Calculated properties

DFT-HSE06 predicts that Cs4NaCr3Br12 (Im-3m) has a highest Cr on-site moment magnitude within atom-centered spheres of 3.39 Bohr magnetons.
r2SCAN with HSE06 band edges gives interstitial Al in AlVO4 (P-1) (in the growth that favours it most) a formation energy (E_F = E_g/2) of 1.62 eV.